r2SCAN run on ZrZnGe₂ [P4/nmm] finished: Zn quadrupolar coupling constant C_Q (absolute value) = 0.769 MHz, max. NQR freq. (Zn) = 0.231 MHz
r2SCAN+rVV10 run on Rb₅ClF₄ [C2/m] finished: EFG tensor eigenvalue V_zz for Cl = 1.13 ×10²¹ V/m², η_Q(Cl) = 0.62, Cl quadrupolar coupling constant C_Q (absolute value) = 2.23 MHz, max. NQR freq. (Cl) = 1.18 MHz
r2SCAN with HSE06 band edges run on apatite-type Ba₅V₃O₁₂F, point defect O_F, in the growth that favours it most finished: formation energy at the VBM for charge state 0 = 1.09 eV, formation energy at the VBM for charge state -1 = 3.70 eV
HSE06 run on Tl₃SbS₄(010) surface [P1̄], top layer Tl, then S, from the bulk band edges finished: surface electron affinity = 3.13 eV